Calculated properties

PBEsol predicts that CsScMnCl₆ in P312, No. 149 has a cell volume (Z = 1) of 280.4 Å³. r2SCAN predicts that nickel has a volume of the conventional unit cell (4 atoms) of 42.11 Å³ and a volume per atom of 10.53 Å³. r2SCAN gives rhombohedral BaCeO3 in R-3c a unit cell volume (hexagonal axes, 30 atoms) of 515.1 Å³ and a volume per atom of 17.17 Å³. HISS gives Ni4Mg3In5 in P-43m a unit cell volume of 228.1 Å³ and a number of formula units Z of 1.